DFT results

According to HSE06 + spin-orbit coupling, n-type carriers in Ga2InAg3Se6 (I-4, no. 82) has a thermopower S with 1e+18 carriers/cm³ at 900 K of -368 μV/K, a thermopower S with 1e+19 carriers/cm³ at 900 K of -184 μV/K and a thermopower S with 1e+20 carriers/cm³ at 900 K of -59 μV/K.

According to HSE06, HfCs2S3 (Cmcm, no. 63) has a calculated Eg of 3.00 eV.

At the r2SCAN+rVV10 level, W(110) on HfO2(111) (baddeleyite structure) shows an equilibrium interface separation deq of 1.61 Å.

At the r2SCAN+D4 level, 87R-SiC (R3m, no. 160) (+1.6% biaxial strain in the (0001) plane) shows a calculated smallest direct gap of 3.496 eV. Measurements on unstrained SiC (cubic, F-43m) find a smallest direct gap of 6.0 eV (300 K).

According to r²SCAN, GaVF3 (Pm-3m, no. 221) has a formation enthalpy of -2.41 eV per atom.

According to r2SCAN+rVV10, TaAu3Te4 (P-43m, no. 215) has a ratio of bulk modulus to shear modulus of 1.83, a longitudinal elastic wave velocity (vl) of 2.51 km s⁻¹, a transverse elastic wave velocity vt of 1.41 km s⁻¹, a mean sound velocity vm of 1.57 km s⁻¹, a θD of 150 K and a theoretical minimum κL of 0.31 W/mK.

At the r²SCAN level, CrMgYS4 (Imma, no. 74) shows a shear modulus G of 28.5 GPa, an E of 75.5 GPa, a negative ratio of transverse to axial strain of 0.32, a theoretical density of 3.21 g/cc, a bulk modulus of 71.6 GPa and a universal elastic anisotropy index of 0.59.

According to r²SCAN, GaCu2Te3 (Cc, no. 9) has a theoretical density of 6.07 g/cc, a formation energy with respect to competing phases of -3 meV/atom, a crystal binding energy relative to isolated atoms of 3.17 eV per atom and a Fermi-level density of states of 0.41 per eV per atom.